{"formula": "MgHf4InN2", "sg": "P-6m2", "xc": "r2SCAN", "volume [Å³ per atom]": 17}
{"formula": "Ca3Pt7Cu2", "sg": "R-3m", "xc": "r2SCAN", "formation energy [eV/atom]": -0.8}
{"formula": "rutile VO2", "sg": "P42/mnm", "case": "uniaxial strain ∥ [110]: +2%, transverse dimensions constant", "xc": "PET-OMat-S (machine-learned potential)", "remark": "doubtful: it relaxed to a cell whose proportions differ from the given one's by over 8%; without LO-TO splitting", "ω_max(Γ) [1/cm]": 746, "measured": "unstrained VO2 (low-temperature phase, P21/c): highest zone-centre phonon = 710 cm⁻¹ (infrared-active, E perpendicular to a_m, infrared spectroscopy)"}
{"formula": "Y5Ge3", "sg": "P63/mcm", "xc": "PBEsol", "N(E) within ~0.4 eV of EF [states/eV per atom]": 0.641}
{"formula": "(0 2 1) MgAl6SiP8 surface", "sg": "Pm", "xc": "r2SCAN", "specific surface energy [J m⁻²]": 0.9}
{"formula": "NaZnPO4", "sg": "P21/c", "case": "Pm-on-Na substitution (Pm(Na)), defect formation energy minimized over growth conditions", "xc": "r²SCAN with HSE06 band edges", "remark": "further charges may be stable", "defect formation enthalpy with the Fermi energy at midgap [eV]": 1.55}
{"formula": "BiOF", "sg": "P3m1", "xc": "SevenNet-l3i5+D3(BJ) (machine-learned potential)", "lowest zone-center optical phonon frequency (negative if imaginary) [1/cm]": 106.3}
{"formula": "ordered Sc0.6Ga0.4N", "sg": "I-4m2", "case": "-1.2% isotropic strain within the (001) plane", "xc": "PBEsol", "theoretical Eg (direct) [eV]": 1.922}
{"formula": "HfNbAl", "sg": "Imma", "xc": "r2SCAN", "Nb quadrupolar coupling magnitude [MHz]": 95.2, "highest zero-field quadrupole resonance frequency of the Nb nuclei [MHz]": 15.9, "EFG Vzz (Al) [×10²¹ V/m²]": 3.23, "asymmetry parameter η of the Al EFG tensor": 0.85, "Al quadrupolar coupling magnitude [MHz]": 11.5, "highest zero-field quadrupole resonance frequency of the Al nuclei [MHz]": 3.10}
{"formula": "Rb2ZnI4", "sg": "P21/m", "case": "conduction electrons", "xc": "HSE06 + SOC", "maximum power factor divided by relaxation time at 300 K [×10¹⁰ W/(m K² s)]": 3.5, "maximum power factor divided by relaxation time at 600 K [×10¹⁰ W/(m K² s)]": 9.9, "maximum power factor divided by relaxation time at 900 K [×10¹⁰ W/(m K² s)]": 16}
{"formula": "Mn2CuZn12", "sg": "Pmmm", "xc": "r2SCAN", "DOS at EF [per eV per atom]": 0.30}
{"formula": "Ti4Co2Al5Ga", "sg": "I4/mmm", "xc": "r2SCAN", "net magnetization [μB per atom]": 0.1}
{"formula": "Nd2S3", "sg": "Pnma", "case": "at 600 K", "xc": "r2SCAN", "Λ_median of heat-carrying phonons [nm]": 11, "median speed of heat-carrying phonons [km/s]": 2.4, "median lifetime of heat-carrying phonons [ps]": 4.1}
{"formula": "PbMnO(BO3)", "sg": "Pnma", "case": "at 300 K", "xc": "r²SCAN+U", "lattice thermal conductivity [W/mK]": 2.6, "isotope-pure lattice thermal conductivity (LTC) [W/mK]": 2.7, "lattice thermal conductivity at a grain size of 100 nm [W/mK]": 2.0, "lattice contribution to the thermal diffusivity [mm²/s]": 1.1, "volumetric heat capacity at constant volume [MJ/(m³ K)]": 2.31, "heat-capacity-weighted anharmonic linewidth-to-frequency ratio in percent": 2.5}
{"formula": "YbCu3Mn4O12", "sg": "Im-3", "xc": "r²SCAN+U", "wavelength at the reflectance minimum [nm]": 510, "reflectivity at the dip wavelength [%]": 23}
{"formula": "Pd4Al", "sg": "I4/m", "xc": "r2SCAN", "formation energy [eV/atom]": -0.5}
{"formula": "Ca6Au3Ge5", "sg": "Cm", "xc": "r2SCAN", "remark": "metallic, and in good metals electrons carry most of the heat", "K/G": 1.70, "longitudinal wave velocity [km/s]": 4.19, "transverse speed of sound [km/s]": 2.41, "mean acoustic wave velocity [km/s]": 2.68, "Debye temperature [K]": 278, "minimal lattice thermal conductivity (k_min) [W/mK]": 0.61}
{"formula": "GaAs(110)/MgAl2O4(110) junction", "xc": "r²SCAN+rVV10", "work of separation W_sep [J m⁻²]": 1.13, "shortest interfacial contact distance [Å]": 1.94, "interfacial dipole [eV]": 1.25}
{"formula": "(0 1 0) Mg2GeO4 surface", "sg": "Pnma", "case": "top layer a half layer of Mg, then O", "xc": "r2SCAN", "theoretical Eg,surf [eV]": 3.72}
{"formula": "monolayer PbI2 on Mo(110)", "xc": "r²SCAN+rVV10 with HSE06 band edges", "remark": "the sheet didn't stay whole; this method failed a lab check: a barrier's change between two contacts, against spectra", "p-type barrier height [eV]": 1.657}
{"formula": "Y3B2", "sg": "R-3m", "xc": "HSE06+D3(BJ)", "formation energy [eV/atom]": 0.1}
{"formula": "ZrB12(100)/YGa2(10-11) junction", "xc": "r²SCAN+rVV10", "work of separation W_sep [J m⁻²]": 2.64, "shortest interfacial contact distance [Å]": 2.02, "contact potential difference [eV]": 0.88}
{"formula": "YLiSTe", "sg": "R-3m", "xc": "PET-OMAD-S (machine-learned potential)", "lowest zone-center optical phonon frequency (negative if imaginary) [1/cm]": 57.03}
{"formula": "ZnSbAsO6", "sg": "P-31c", "case": "(10-13) surface, ending in half a plane of O over O, As, O, Zn, O, As, O, 2 O and SbO2 and, on the other side, ending in half a plane of O over SbO2, Zn, SbO2, 2 O and O", "xc": "r2SCAN", "mean surface energy γ [J m⁻²]": 0.84, "offset of occupied surface levels above the VB edge [eV]": 0.53, "mean surface stress (fxx + fyy)/2 (tension positive) [N/m]": 0.6}